First-principles data

With PBEsol+DMFT, we obtain for Mg2RuAl in P63/mmc an electronic heat capacity coefficient of 3.964 mJ/(mol K²).
Calculations on KSrReH$_{9}$ in Pnma with DFT-r2SCAN yield a hull distance of 59 meV/atom, a cohesive energy per atom of 2.92 eV per atom, a DOS at the Fermi level of 0.12 per eV per atom, a band-structure Sommerfeld coefficient γ$_{band}$ of 3.5 mJ/(mol K²), a volumetric mass density of 4.13 g cm⁻³ and a heat of formation with spin-orbit effects included of -0.309 eV per atom.